Computed values

Formula & Functional & Remark & out-of-plane interlayer force constant per unit area [GPa/nm] \\
\hline
2L-CsHg$_{5}$Cl$_{11}$ & r²SCAN+rVV10 & this method failed a lab check: normal stiffness & 43.7 \\